DFT (r2SCAN) run on ZnCu2SiTe4 (Pmn2_1, #31) finished: volume of the conventional unit cell = 425.1 Å³, number of formula units Z = 2, volume per atom = 26.57 Å³
DFT (PBEsol) run on ordered Rb0.5K0.5P3 (P4/nbm, #125) finished: conventional cell volume (16 atoms) = 485.8 Å³
PBE+D2 run on Se (Pm-3m) finished: volume of the conventional unit cell = 21.88 Å³, number of atoms in the cell = 1
DFT (r2SCAN) run on scandium(III) sulfide (Sc2S3) (C2/c, #15) finished: unit cell volume = 425.2 Å³, number of formula units Z = 4
SevenNet-l3i5+D3(BJ) (machine-learned potential) run on Al3In3S2Se4 (Cm, #8) finished: unit cell volume (24 atoms) = 624.7 Å³
revPBE+D3(BJ) run on silica (SiO2) (Ima2, #46) finished: unit cell volume = 418.4 Å³, number of formula units Z = 8
rSCAN run on B2NAs (P-4m2, #115) finished: unit cell volume = 38.13 Å³, number of atoms in the cell = 4
DFT (r2SCAN) run on Pt9MnTa2 (P4/mmm, #123) finished: conventional cell volume (Z = 1) = 185.9 Å³
DFT (r2SCAN) run on Sn5Ru10Ta2TiLu2 (I4/mmm, #139) finished: cell volume (40 atoms) = 649.6 Å³, volume per atom = 16.24 Å³
r2SCAN+rVV10 run on C2H5N9O (P2_1/c, #14) finished: cell volume = 635.1 Å³, number of formula units Z = 4, volume per atom = 9.340 Å³
DFT (r2SCAN) run on GaTi3N (Pm-3m, #221) finished: unit cell volume (5 atoms) = 68.50 Å³
DFT (PBEsol) run on PbZn2SiN4 (Pm, #6) finished: unit cell volume = 100.3 Å³, number of formula units Z = 1
PET-OMat-S (machine-learned potential) run on ruthenium (Ru) (R-3m, #166) finished: conventional cell volume (hexagonal axes) = 124.2 Å³, number of atoms in the cell = 9, volume per atom = 13.80 Å³
MACE-MPA-0 (machine-learned potential) run on Sc4SbTe3 (Fmmm, #69) finished: unit-cell volume (32 atoms) = 822.3 Å³, volume per atom = 25.70 Å³
r2SCAN+U run on Cu3VO4 (I-42m) finished: cell volume = 183.8 Å³, number of formula units Z = 2
DFT (PBEsol) run on Ag3Al (Pm-3m, #221) finished: volume of the conventional unit cell = 64.82 Å³, number of formula units Z = 1
PBEsol+D3(BJ) run on Ca3PClI2 (P4/mmm, #123) finished: unit-cell volume = 205.0 Å³, number of formula units Z = 1
optB86b-vdW run on SnHgF8 (P-1, #2) finished: unit cell volume (10 atoms) = 143.6 Å³, volume per atom = 14.36 Å³
DFT (PBE) run on ordered Hf0.25Zr0.75C (Pm-3m, #221) finished: cell volume (8 atoms) = 103.2 Å³
DFT (PBE) run on In3Au4Gd (Im-3m, #229) finished: volume of the conventional unit cell (16 atoms) = 352.6 Å³
DFT (r2SCAN) run on AlInCu2O4 (C2/m, #12) finished: volume of the unit cell (16 atoms) = 189.2 Å³, volume per atom = 11.82 Å³
MACE-MPA-0 (machine-learned potential) run on NiPd3Si4 (R3, #146) finished: volume of the unit cell (hexagonal axes, Z = 3) = 322.8 Å³, volume per atom = 13.45 Å³
DFT (r2SCAN) run on Co3Ga3Ge (R-3m) finished: cell volume (hexagonal axes) = 271.9 Å³, number of formula units Z = 3, volume per atom = 12.95 Å³
CHGNet 0.3.0 (machine-learned potential) run on Ba2BiTaO6 (R-3) finished: unit-cell volume (hexagonal axes, Z = 3) = 488.9 Å³